* tetragonal WRu3Al2 (space group P4/mmm), +1% isotropic strain within the (100) plane: PBEsol+DMFT electronic heat capacity coefficient γ 8.322 mJ/(mol K²)
* monoclinic Ca3YZr2As6 (space group C2/m): r²SCAN energy above hull 29 meV/atom, cohesive energy 4.67 eV/atom, states at Fermi level 0.23 per eV per atom, unenhanced Sommerfeld coefficient 6.6 mJ/(mol K²), density 4.86 g/cm³
* tetragonal MgH2: PET-OMAD-S (machine-learned potential) entropy at 298.15 K 32.61 J/(mol K); vs experimental value: standard entropy = 31.1 J/(mol K) (single crystal, 298 K)
* Zr2AgGa2 (space group C2/m): r²SCAN energy above hull 96 meV/atom, cohesive energy 4.47 eV/atom, states at Fermi level 0.42 per eV per atom, unenhanced Sommerfeld coefficient 5.00 mJ/(mol K²), density 7.61 g/cm³